Computed values

TlCuPaTe3 (Cmcm, orthorhombic)
functional: r2SCAN+rVV10
effective hole mass parallel to a: 47 m₀

Li4PdP2S8 (P-1, triclinic)
functional: DFT-r2SCAN
hole effective mass along a direction 12° from [01−1]: 1.0 m₀
hole effective mass along a direction 13° from [011]: 1.9 m₀
valence-band hole effective mass at an angle of 17° to the reciprocal axis a*: 3.2 m₀

mullite-type Bi2Fe2Al2O9
functional: r2SCAN+U
effective hole mass parallel to a: 4.3 m₀
m_h* along b: 5.4 m₀
c-axis hole mass m_h,c: 13 m₀

KAuI2 (R-3m)
functional: r2SCAN+rVV10
hole effective mass m_h* in the (001) plane: 3.4 m₀
c-axis hole mass m_h,c: 0.90 m₀

Tl2MnIn2Cl6 (C2/m, monoclinic)
functional: r2SCAN+U+rVV10
m_h* along b: 0.54 m₀
hole effective mass at 3° from the a axis: 1.2 m₀

orthorhombic Y2W3O12
functional: DFT-r2SCAN
c-axis hole mass m_h,c: 7.9 m₀
m_h* along b: 11 m₀
effective hole mass parallel to a: 15 m₀

Sr4OI6 (P6_3mc, hexagonal)
functional: r2SCAN+rVV10
hole effective mass m_h* in the (001) plane: 2.0 m₀
c-axis hole mass m_h,c: 3.1 m₀

Rb2CuMgCl5 (Cmc2_1, orthorhombic)
functional: r2SCAN+rVV10
effective hole mass parallel to a: 1.6 m₀
c-axis hole mass m_h,c: 23 m₀

C12H16OSi (P2_1, monoclinic)
functional: r2SCAN+rVV10
effective hole mass parallel to a: 5.8 m₀
m_h* along b: 19 m₀

SbS2 (C2/m, monoclinic)
functional: r2SCAN+rVV10
hole effective mass at 4° from the a axis: 0.48 m₀
m_h* along b: 0.64 m₀
hole mass 4° off the ab-plane normal: 1.2 m₀

C10H10ClNO4 (P2_1/m, monoclinic)
functional: r2SCAN+rVV10
effective hole mass parallel to a: 5.9 m₀
m_h* along b: 33 m₀

Ra2SrSc2O6 (I4/mmm, tetragonal)
functional: DFT-r2SCAN
hole effective mass m_h* in the (001) plane: 0.97 m₀

GdMoO4Br (P-1)
functional: DFT-r2SCAN
effective hole mass parallel to a: 0.42 m₀

Cs3Mo2O8H (C2/m, monoclinic)
functional: DFT-r2SCAN
hole mass 11° off the ab-plane normal: 6.8 m₀
m_h* along b: 13 m₀
hole effective mass at 11° from the a axis: 18 m₀

UTiO5 (C2/c)
functional: DFT-r2SCAN
effective hole mass m_h along the reciprocal axis a*: 0.70 m₀
m_h* along b: 9.4 m₀
c-axis hole mass m_h,c: 12 m₀

C2HO2Br3 (C2/c, monoclinic)
functional: r2SCAN+rVV10
m_h* along b: 3.6 m₀
hole effective mass at 2° from the a axis: 13 m₀

La4NiAl3O12 (I4/mmm, tetragonal)
functional: r2SCAN+U
hole effective mass m_h* in the (001) plane: 1.5 m₀

RbSnSeS2 (P-1)
functional: r2SCAN+rVV10
hole effective mass along a direction 2° from [111]: 0.74 m₀
hole effective mass along a direction 14° from [1−11]: 4.0 m₀
hole effective mass at 19° from the a axis: 5.5 m₀

Cs7Ca4(N3)15 (P-1, triclinic)
functional: DFT-r2SCAN
effective hole mass m_h parallel to [111]: 7.0 m₀
hole effective mass along a direction 8° from [01−1]: 47 m₀

Ag2PdP2O7 (C2/c)
functional: DFT-r2SCAN
hole mass 10° off the ab-plane normal: 1.8 m₀
hole effective mass at 10° from the a axis: 3.2 m₀
m_h* along b: 3.5 m₀

KLiHgTe2 (I-4m2, tetragonal)
functional: r2SCAN+rVV10
hole effective mass m_h* in the (001) plane: 1.2 m₀
c-axis hole mass m_h,c: 0.23 m₀

Li4IBrCl2 (Pmn2_1, orthorhombic)
functional: r2SCAN+rVV10
effective hole mass parallel to a: 0.63 m₀
c-axis hole mass m_h,c: 7.0 m₀
m_h* along b: 12 m₀

BeHI (Cmc2_1, orthorhombic)
functional: r2SCAN+rVV10
c-axis hole mass m_h,c: 0.47 m₀
effective hole mass parallel to a: 2.0 m₀
m_h* along b: 8.2 m₀

C14H9BrN2 (P2_1, monoclinic)
functional: r2SCAN+rVV10
valence-band hole effective mass at an angle of 17° to the reciprocal axis a*: 1.7 m₀
m_h* along b: 3.3 m₀
hole effective mass at 17° from the c axis: 20 m₀